Computed values

## SrAg2GeSe2S2 (C2)
DFT (r2SCAN) results
elastic constant C11: 75.0 GPa
elastic constant C12: 36.2 GPa
elastic constant C13: 37.8 GPa
elastic constant C22: 49.3 GPa
elastic constant C23: 35.9 GPa
elastic constant C33: 73.8 GPa

## tetragonal hafnium silicate (I41/amd, tetragonal), +3% biaxial strain parallel to (001), zero out-of-plane strain
DFT (r2SCAN) results
strain energy: 27.76 meV/atom
average in-plane normal stress (+ tensile, − compressive): 12.52 GPa

## Y3SbSe2 (P-3m1)
r2SCAN+rVV10 results
calculated band gap: 0.00 eV

## orthorhombic palladium phosphide sulfide (Pbcn, orthorhombic)
hybrid DFT (HSE06) results
calculated smallest direct band-gap energy Eg,dir: 1.97 eV
calculated Eg^SOC: 1.80 eV
lab value: band gap = 1.4 eV (single crystal, 300 to 450 K, thermal gap, twice the activation energy, resistivity vs temperature)

## triclinic CaSc2VO6 (P1, triclinic), 600 K
r2SCAN+U results
third-order anharmonic force in classically sampled thermal configurations as a percent of the harmonic force: 22
four-phonon scattering as a percentage of all scattering of heat-carrying phonons: 9
coherences' conductivity κC as a percentage of total lattice thermal conductivity: 29

## tetragonal Cs2TaSeCl5 (I4mm, tetragonal)
r2SCAN+rVV10 results
hole eff. mass (ab plane): 2.2 m_0
hole effective mass along c: 1.4 m_0

## antifluorite sodium selenide, substitutional Pr impurity at the Na site
r2SCAN+rVV10 with HSE06 band edges results
remark: further charges may be stable
no-phonon line energy for hole trapping by the defect in charge state +1: 2.10 eV
Franck–Condon relaxation energy on hole trapping by the +1 charge state: 0.43 eV
mean phonon energy Eph for capture of a hole by the +1 charge state: 22 meV
S (Huang–Rhys, lower bound) for h⁺ capture at q = +1: 19.6
ΔEb (classical, nonradiative hole capture, q = +1): 1.63 eV
luminescence band maximum for radiative capture of a hole by the defect with charge +1: 1.67 eV

## monoclinic CaAg2Au8 (C2/m, monoclinic)
DFT (r2SCAN) results
Fermi-level density of states g(EF) in the presence of SOC: 0.26 per eV per atom